r2SCAN predicts that MgNiIrSn (I4̄m2, tetragonal) has an average QTAIM charge of Mg of 1.62 e, an average QTAIM charge of Ni of -0.35 e, an average QTAIM charge of Ir of -1.70 e and an average QTAIM charge of Sn of 0.43 e. r2SCAN gives MgZrMo₃O₁₂ (magnesium zirconium molybdate) (Pna2₁, orthorhombic) an average QTAIM charge of Mg of 1.79 e, an average QTAIM charge of Zr of 2.78 e, an average QTAIM charge of Mo of 2.77 e and an average QTAIM charge of O of -1.07 e. r2SCAN gives BaPdIn (C2/m, monoclinic) an average QTAIM charge of Ba of 1.21 e, an average QTAIM charge of Pd of -0.91 e and an average QTAIM charge of In of -0.31 e. r2SCAN predicts that Cs2IrF6 (P-3m1) has an average QTAIM charge of Cs of 0.94 e, an average QTAIM charge of Ir of 2.14 e and an average QTAIM charge of F of -0.67 e. r2SCAN predicts that Ta3Al (Pm-3n) has an average QTAIM charge of Ta of -0.03 e and an average QTAIM charge of Al of 0.08 e. r2SCAN predicts that LaRhPtIn₂ (P4/nmm, tetragonal) has an average QTAIM charge of La of 1.66 e, an average QTAIM charge of Rh of -0.89 e, an average QTAIM charge of Pt of -1.51 e and an average QTAIM charge of In of 0.37 e. r2SCAN+rVV10 gives BaSnSb (P4/nmm, tetragonal) an average QTAIM charge of Ba of 1.30 e, an average QTAIM charge of Sn of -0.12 e and an average QTAIM charge of Sb of -1.18 e. r2SCAN predicts that Fe3Ni2Ir (Cmmm) has an average QTAIM charge of Fe of 0.45 e, an average QTAIM charge of Ni of -0.27 e and an average QTAIM charge of Ir of -0.82 e. r2SCAN predicts that AgSbSe₂F₆ (C2/c, monoclinic) has an average QTAIM charge of Ag of 0.74 e, an average QTAIM charge of Sb of 3.39 e, an average QTAIM charge of Se of 0.10 e and an average QTAIM charge of F of -0.72 e. r2SCAN+rVV10 gives Tl(H₂S)(SH) (P1̄, triclinic) an average QTAIM charge of Tl of 0.61 e, an average QTAIM charge of H of 0.03 e and an average QTAIM charge of S of -0.34 e. r2SCAN gives MoIr₂Zn (P4/mmm, tetragonal) an average QTAIM charge of Mo of 1.01 e, an average QTAIM charge of Ir of -0.76 e and an average QTAIM charge of Zn of 0.51 e. r2SCAN gives MgTiRuRh (F4̄3m, cubic) an average QTAIM charge of Mg of 1.58 e, an average QTAIM charge of Ti of 1.46 e, an average QTAIM charge of Ru of -1.46 e and an average QTAIM charge of Rh of -1.58 e. r2SCAN+rVV10 predicts that Cs2RbBi2Cl9 (P321) has an average QTAIM charge of Cs of 0.89 e, an average QTAIM charge of Rb of 0.90 e, an average QTAIM charge of Bi of 1.71 e and an average QTAIM charge of Cl of -0.68 e. r2SCAN predicts that La2Co2Ag (Cmmm) has an average QTAIM charge of La of 1.31 e, an average QTAIM charge of Co of -0.80 e and an average QTAIM charge of Ag of -1.02 e. r2SCAN gives MoNi₆Zn (Pmm2, orthorhombic) an average QTAIM charge of Mo of 0.75 e, an average QTAIM charge of Ni of -0.19 e and an average QTAIM charge of Zn of 0.36 e. r2SCAN gives Ba₃CdTa₂O₉ (barium cadmium tantalate) (P3̄m1, trigonal) an average QTAIM charge of Ba of 1.60 e, an average QTAIM charge of Cd of 1.35 e, an average QTAIM charge of Ta of 2.96 e and an average QTAIM charge of O of -1.34 e. r2SCAN predicts that FeNi9Cu2 (P4/mmm) has an average QTAIM charge of Fe of 0.53 e, an average QTAIM charge of Ni of -0.07 e and an average QTAIM charge of Cu of 0.04 e. r2SCAN+rVV10 gives Rb₂Sc₂PaSe₆ (C2/m, monoclinic) an average QTAIM charge of Rb of 0.81 e, an average QTAIM charge of Sc of 1.82 e, an average QTAIM charge of Pa of 2.11 e and an average QTAIM charge of Se of -1.23 e. r2SCAN+rVV10 gives Na₂Sc₂NpSe₆ (C2/m, monoclinic) an average QTAIM charge of Na of 0.86 e, an average QTAIM charge of Sc of 1.81 e, an average QTAIM charge of Np of 1.90 e and an average QTAIM charge of Se of -1.21 e. r2SCAN predicts that ZrIrIn₅ (P4/mmm, tetragonal) has an average QTAIM charge of Zr of 1.22 e, an average QTAIM charge of Ir of -1.34 e and an average QTAIM charge of In of 0.02 e. r2SCAN predicts that LiPt₂ (Fd3̄m, cubic) has an average QTAIM charge of Li of 0.90 e and an average QTAIM charge of Pt of -0.45 e. r2SCAN gives KZnBr₃·2H₂O (P2₁/c, monoclinic) an average QTAIM charge of K of 0.87 e, an average QTAIM charge of Zn of 1.10 e, an average QTAIM charge of O of -1.24 e, an average QTAIM charge of H of 0.62 e and an average QTAIM charge of Br of -0.66 e. r2SCAN gives Ca₂Au₂Sn (C2/c, monoclinic) an average QTAIM charge of Ca of 1.41 e, an average QTAIM charge of Au of -1.14 e and an average QTAIM charge of Sn of -0.53 e. r2SCAN predicts that Zr7O8N4 (P-1) has an average QTAIM charge of Zr of 2.56 e, an average QTAIM charge of O of -1.38 e and an average QTAIM charge of N of -1.73 e.